Computed values

1. Cs3NiO2(O2)2 [P-1]: r2SCAN+U ρ 4.06 g/cm³, E_hull (compound itself excluded from the hull) 16 meV/atom